DFT results

[DFT (r2SCAN)] scheelite-type BaMoO4 (I41/a), -1.5% biaxial strain in the (001) plane: static ε_r = 9.5; vs observed: unstrained BaMoO4 (I41/a): static permittivity = 9.3 (ceramic, microwave frequency)
[DFT (r2SCAN)] La3Sc5O12 (Ia-3d): static ε_r = 17.3
[r2SCAN and r2SCAN+rVV10] Ca2Ba2P2O (I4/mmm): static ε_r = 21.8
[r2SCAN and r2SCAN+rVV10] Bi2WO4(TeO3)2 (C2/c): static ε_r = 23.9
[DFT (PBEsol)] Mg2ZnC3N6 (C2/m): static ε_r = 11.3
[r2SCAN and r2SCAN+rVV10] LaCaPS (R3m): static ε_r = 19.1
[DFT (r2SCAN)] TiIn2O5 (Pnma): static ε_r = 22.9
[DFT (r2SCAN)] KCa4(BO3)3 (Ama2): static ε_r = 14.6
[DFT (PBEsol)] Ag2CuRbSe2 (C2/m): static ε_r = 7.9